First-principles data

When tetragonal In$_{2}$WO$_{6}$ (P4$_{2}$/mnm, #136) is calculated with PBE, the unit cell volume (18 atoms) is 229.5 Å³.
When tetragonal MoRu$_{8}$ (I4/mmm, #139) is calculated with PET-MAD-S 1.6 (machine-learned potential), the volume of the unit cell is 248.6 Å³ and the number of formula units Z is 2.
When B2 PdCu (Pm-3m) is calculated with MACE-MPA-0 (machine-learned potential), the unit-cell volume (Z = 1) is 27.63 Å³.
We ran r2SCAN+rVV10 on triclinic Sc$_{8}$Zr$_{3}$S$_{13}$ (P$\bar{1}$, #2) and found that its unit cell volume (24 atoms) is 448.6 Å³ and its volume per atom is 18.69 Å³.
We ran PBEsol on CaTiSeO6 (P312) and found that its unit cell volume is 108.0 Å³, its number of formula units Z is 1 and its volume per atom is 12.00 Å³.
We ran r2SCAN on triclinic NiFeHf$_{3}$Mo$_{17}$S$_{39}$ (P1, #1) and found that its volume of the unit cell is 1150 Å³ and its number of atoms in the cell is 61.
When cubic FeGa (Pm$\bar{3}$m, #221) is calculated with rSCAN, the cell volume V (2 atoms) is 25.42 Å³.
When orthorhombic Sr$_{4}$Zn$_{3}$Ga (Pmm2, #25) is calculated with PET-MAD-S 1.6 (machine-learned potential), the volume of the conventional unit cell is 248.6 Å³, the number of atoms in the cell is 8 and the volume per atom is 31.08 Å³.
We ran r2SCAN on monoclinic La$_{4}$Cu$_{2}$Te$_{3}$ (C2/m, #12) and found that its conventional cell volume (36 atoms) is 1069 Å³.
We ran r2SCAN on monoclinic AlInB$_{8}$P$_{6}$Sb$_{4}$ (Pm, #6) and found that its volume of the unit cell (20 atoms) is 327.9 Å³.
When monoclinic Ag$_{8}$Hg$_{3}$PtGe$_{4}$Te$_{8}$S$_{8}$ (C2, #5) is calculated with r2SCAN, the unit cell volume (Z = 2) is 1707 Å³ and the volume per atom is 26.67 Å³.
We ran r2SCAN on NbPtIn (Pnma) and found that its volume of the conventional unit cell is 224.5 Å³ and its number of formula units Z is 4.